DFT results

- Sc3HfZn2 (space group P4/mmm, tetragonal): r²SCAN volume 20.1 Å³/atom
- RbTlNpBr6 (space group P-31c, trigonal): r²SCAN+U volume 41.1 Å³/atom